| compound | symmetry | functional | permittivity at 633 nm (ε1) | permittivity at 633 nm (ε2) |
|---|---|---|---|---|
| AgCu₂RhSc₄ | R-3m, rhombohedral | r²SCAN | -4.0 | 7.5 |
| In₃PtPd₂Y₃ | P-62m, hexagonal | r²SCAN | 1.4 | 18 |